ZnCdMgSe₃ (space group Imm2) was studied in r²SCAN+SOC, where its unit cell volume (Z = 2) equals 310.3 Å³.
Within LDA, KSe (space group P6₃/mmc) is found to have a unit cell volume (8 atoms) of 245.7 Å³.
PdCu₃SbSe₅ (space group P1) was studied in r²SCAN+rVV10, where its volume of the conventional unit cell (Z = 1) equals 222.6 Å³.
Ga₄Sb₃Bi (space group Cm) was studied in PET-OMat-S (machine-learned potential), where its cell volume V equals 990.4 Å³, its number of atoms in the cell equals 32 and its volume per atom equals 30.95 Å³.